DFT results

| compound | space group | functional | result |
|---|---|---|---|
| Al4HfO8 | C2/m | r2SCAN | cell volume 278.5 Å³; number of atoms in the cell 26 |
| SrBiF₅ | C2/c | PBEsol | cell volume (28 atoms) 400.9 Å³; volume per atom 14.32 Å³ |
| ZrCuGe₂ | P4/nmm | r2SCAN | cell volume (8 atoms) 131.9 Å³ |
| BAs | P63/mmc | rev-vdW-DF2 | cell volume (4 atoms) 72.96 Å³ |
| SnSi3Ge2C2 | Pm | r2SCAN | cell volume (8 atoms) 126.0 Å³; volume per atom 15.75 Å³ |
| rock-salt magnesium sulphide | Fm-3m | revTPSS | cell volume 141.7 Å³; number of formula units Z 4 |
| Sc₅Sn₃ | P6₃/mcm | LAK | cell volume 385.3 Å³; number of atoms in the cell 16 |
| Si (silicon) | - | CHGNet 0.3.0 (machine-learned potential) | cell volume 162.9 Å³; number of atoms in the cell 8 |
| Sr₂SeTe | P4/mmm | PET-OMAD-S (machine-learned potential) | cell volume 132.3 Å³; number of atoms in the cell 4 |
| Ga4TeSe2S | Cm | r2SCAN+D3(BJ)-ATM | cell volume 407.3 Å³; number of atoms in the cell 16; volume per atom 25.46 Å³ |
| CsCl-type CsI | Pm-3m | HSE06 | cell volume (2 atoms) 100.4 Å³; volume per atom 50.22 Å³ |
| InTiZnGa | Pmmm | HSE06 | cell volume 67.39 Å³; number of atoms in the cell 4 |
| Co6Ge2B | Amm2 | r2SCAN | cell volume 192.4 Å³; number of atoms in the cell 18 |
| Sn₂GeS₃ | P-3m1 | PET-MAD-S 1.6 (machine-learned potential) | cell volume (Z = 1) 138.4 Å³ |
| rock-salt lead(II) selenide | Fm-3m | LDA | cell volume (Z = 4) 216.3 Å³ |
| Ta₆SnSb | Pm-3 | LDA | cell volume 141.1 Å³; number of atoms in the cell 8 |